When Ba3BiAs (space group P21/c) is calculated with r2SCAN+rVV10, the conventional cell volume (20 atoms) is 830.6 Å³.
When Cs$_2$O$_3$Sn$_2$ (space group Pmmn, #59) is calculated with r2SCAN+rVV10, the conventional cell volume is 355.2 Å³ and the number of atoms in the cell is 14.
We ran DFT (PBE) on CSn$_7$ (space group Cm, #8) and found that its volume of the unit cell (Z = 2) is 499.1 Å³.
When Fe$_3$Ta (space group P6$_3$/mmc, #194) is calculated with r2SCAN meta-GGA, the volume of the conventional unit cell (Z = 2) is 104.0 Å³.